First-principles data

compound  space group  functional  magnetic moment per atom [μ_B/atom]
Rb2Os3TaO12  R-3m, No. 166  DFT-r2SCAN  0.00